Within hybrid DFT (HSE06), Co2Pt2Ni3 (C2/m) (+2.4% uniaxial strain along [010], other dimensions held) (remark: doubtful: it relaxed to a cell whose proportions differ from the given one's by over 8%) is found to have a net magnetization of 1.08 Bohr magnetons per atom. Within phonons alone in r2SCAN, at 300 K, dihafnium nitride (Hf₂N) (Pnnm) is found to have an electron MFP at 300 K from r²SCAN of 6.0 nm. Within r2SCAN + SOC, p-type carriers in AgMg₂InSe₄ (Cm) (remark: The undoped crystal's own electrons and holes change the coefficient by 10 μV/K or more up to 10¹⁸ per cm³ at 600 K and up to 10¹⁹ at 900 K, and the second set's often at heavier doping and lower temperature too. Those values, of which some even have their sign reversed, hang on the gap, and on giving electrons and holes the same relaxation time. r2SCAN usually makes a gap too narrow. HSE06 gives these bands a gap of 1.15 eV) is found to have an absolute Seebeck coefficient S(T = 300 K) at doping level N = 1e+18 cm⁻³ of 586 uV/K, an absolute Seebeck coefficient S(T = 300 K) at doping level N = 1e+19 cm⁻³ of 388 uV/K, an absolute Seebeck coefficient S(T = 300 K) at doping level N = 1e+20 cm⁻³ of 192 uV/K and an absolute Seebeck coefficient S(T = 300 K) at doping level N = 1e+21 cm⁻³ of 41 uV/K. Within DFT (r2SCAN), BaMg₃Ir (Pm-3m) is found to have a C_abs/V of a small sphere in water (400–700 nm) of 16 μm²/μm³ and a C_abs/V of a small sphere in water (700–1350 nm) of 14 μm²/μm³. Within DFT (PBEsol), WTi₂Si₂C₅ (R3m) (at 5 GPa) is found to have an atomic volume of 11.5 Å³/atom. Within DFT (r2SCAN), SrMg6In6 (Immm) is found to have a shear modulus G of 25.7 GPa, a Young's modulus (Y) of 64.1 GPa, a Poisson ratio of 0.25, a ρ_calc of 4.80 g/cc, a modulus of hydrostatic compression of 42.0 GPa and an AU of 0.27. CdSc₂Ag (P4/mmm) (on the lattice of CdY2Ag) was studied in DFT (PBEsol) (remark: without LO-TO splitting), where its top zone-centre optical mode equals 151 1/cm. Within r2SCAN+rVV10, C9H11NO3S (P-1) is found to have a formation energy from the elements of -0.12 eV atom⁻¹. A tin-on-bismuth substitution in Sc₂PBi (P6₃/mmc) (1 in 8) was studied in vdW-DF2, where its DOS within ~0.4 eV of EF equals 0.544 states/eV per atom. ZrNb₃(PO₄)₆ (R3) was studied in hybrid DFT (HSE06), where its calculated Eg equals 0.93 eV. Within DFT (r2SCAN), Pd2RuO6 (P42/mnm) is found to have a net magnetization of 0.22 Bohr magnetons per atom. Within HSE06+BSE, K2LiGaF6 (Fm-3m) (at 5 GPa) is found to have an electron–hole binding energy of the lowest direct excitonic state of 2.183 eV, an E_opt (first bright exciton) of 7.661 eV and a n(589 nm) with excitonic effects of 1.528. Within DFT (r2SCAN), BaCu₂GaS₄ (I-42m) is found to have a bulk modulus of 63 GPa. Within hybrid DFT (HSE06), a pair made of a titanium-on-silicon substitution and a beryllium-on-silicon substitution in 4H-silicon carbide is found to have an E_bind (energy released on pairing) for Fermi energy at the valence band edge of 0.22 eV, an E_bind (energy released on pairing) for Fermi energy at mid-gap of 0.22 eV, an E_bind (energy released on pairing) for Fermi energy at the conduction band edge of 0.10 eV and an E_bind (energy released on pairing) for neutral pair from neutral constituents of 0.22 eV. TaRh3Al2 (P4/mmm) was studied in DFT (r2SCAN), where its formation energy from the elements equals -0.97 eV atom⁻¹. Within MS2, CoGaAl (P42/mmc) is found to have a DOS within ~0.2 eV of EF of 0.487 states/eV per atom. GaAlO₃ (R3c) was studied in DFT (PBEsol), where its formation energy from the elements equals -2.55 eV atom⁻¹. Ba5As2O2 (Ima2) was studied in HSE06 + SOC, where its number density of carriers of each sign without doping at 900 K equals 2.7e+15 cm⁻³. A nitrogen-on-zinc antisite in Zn₂TaN₃ (Cmc2₁) was studied in r2SCAN with HSE06 band edges, where its ZPL for capture of a valence-band hole (initial charge state 0) equals 1.83 eV, its Franck–Condon shift for hole capture at charge 0 equals 0.79 eV, its average phonon energy ⟨ħω⟩ for hole trapping at a defect of charge 0 equals 69 meV, its classical barrier for nonradiative hole capture in charge state 0 equals 0.35 eV, its photoluminescence peak energy for radiative recombination of a valence-band hole with the defect in charge state 0 equals 1.04 eV and its FWHM at 300 K of the luminescence from hole capture by a centre of charge 0 equals 0.59 eV. Within DFT (r2SCAN), Ba substituting for Cs in Cs2PdF4 (P4/mmm) (1 in 8) is found to have a substitutional energy of -2.30 eV. Cu₂AlBTe₄ (I-4) was studied in DFT (r2SCAN), where its bulk modulus equals 64 GPa. Hg₆S₅Te (C2) was studied in vdW-DF-cx (remark: doubtful: it includes the strain energy of another functional's geometry), where its formation energy from the elements equals -0.14 eV atom⁻¹. Conduction electrons in Ho₂Mo₂C₃ (C2/m) was studied in r2SCAN + SOC (remark: The undoped crystal's own electrons and holes change the coefficient by 10 μV/K or more up to 10²¹ per cm³ at 300 K, up to 10²¹ at 600 K and up to 10²¹ at 900 K, and the second set's often at heavier doping and lower temperature too. Those values hang on the overlap, and on giving electrons and holes the same relaxation time. r2SCAN can close a real gap), where its absolute Seebeck coefficient S(T = 300 K) at doping level N = 1e+18 cm⁻³ equals -10 uV/K, its absolute Seebeck coefficient S(T = 300 K) at doping level N = 1e+19 cm⁻³ equals -10 uV/K, its absolute Seebeck coefficient S(T = 300 K) at doping level N = 1e+20 cm⁻³ equals -11 uV/K and its absolute Seebeck coefficient S(T = 300 K) at doping level N = 1e+21 cm⁻³ equals -12 uV/K. CaGe (Cmcm) (-1.5% biaxial strain in the (001) plane) was studied in MACE-MPA-0 (machine-learned potential), where its lowest zone-center optical phonon frequency (negative if imaginary) equals 84.80 1/cm. Y6Zn5Sn (Cmmm) was studied in DFT (r2SCAN), where its mean Bader effective charge QB of Y equals 1.48 e, its mean Bader effective charge QB of Zn equals -1.40 e and its mean Bader effective charge QB of Sn equals -1.87 e. Ti₂Nb₅Mo (I4/mmm) was studied in DFT (r2SCAN), where its ħω_p equals 5.59 eV, its r.m.s. Fermi speed equals 3.91 ×10⁵ m/s, its figure of merit ρ0λ equals 6.54 ×10⁻¹⁶ Ω m², its plasma frequency along the direction where it is lowest equals 4.49 eV, its largest principal plasma frequency equals 6.07 eV and its resistivity × MFP along the best axis equals 5.55 ×10⁻¹⁶ Ω m². (Al₂O₃)₀.₄₃₉(ZrO₂)₀.₃₁₇(HfO₂)₀.₁₅₈(SiO₂)₀.₀₈₆ glass was studied in r2SCAN+rVV10 (remark: a learned potential made the glass), where its volumetric mass density equals 4.634 g/cc, its Young's modulus (Y) equals 151.027 GPa, its mean coordination of the cations equals 5.203, its average bond length equals 1.935 Å and its formation energy equals -3.366 eV atom⁻¹. The (100) surface of gamma-yttrium pyrosilicate was studied in DFT (r2SCAN) (remark: perhaps lowered by a distortion), where its surface energy per unit area equals 1.23 J/m². Sr₂CdCu (R3m) was studied in MACE-MPA-0 (machine-learned potential), where its lowest zone-center optical phonon frequency (negative if imaginary) equals 71.80 1/cm. GeNb₃O₆ (P6₃/mcm) was studied in DFT (r2SCAN), where its unscreened Drude plasma frequency ħω_p equals 2.10 eV, its smallest principal value of unscreened ħω_p equals 0.30 eV, its lowest plasmon energy equals 13.62 eV, its solar absorptance of an opaque sample equals 74 %, its T_vis of a 10 nm film equals 66 % and its hyperbolic bandwidth equals 0.44 eV. A silicon-on-selenium antisite in silicon diselenide (SiSe₂) (I4/mcm) was studied in r2SCAN+rVV10 with HSE06 band edges (remark: further charges may be stable), where its ZPL for capture of a valence-band hole (initial charge state -1) equals 1.58 eV, its Franck–Condon shift for hole capture at charge -1 equals 0.22 eV, its average phonon energy ⟨ħω⟩ for hole trapping at a defect of charge -1 equals 47 meV, its classical barrier for nonradiative hole capture in charge state -1 equals 2.11 eV, its photoluminescence peak energy for radiative recombination of a valence-band hole with the defect in charge state -1 equals 1.36 eV and its FWHM at 300 K of the luminescence from hole capture by a centre of charge -1 equals 0.28 eV. Within DFT (r2SCAN), Ca2Ta2O7 (C2/m) is found to have a Fröhlich α (electrons) of 5.89, a Fröhlich electron-phonon coupling parameter for holes of 4.21, a stabilisation energy of the hole polaron of 309 meV and an average energy of the polar longitudinal-optic modes of 69 meV.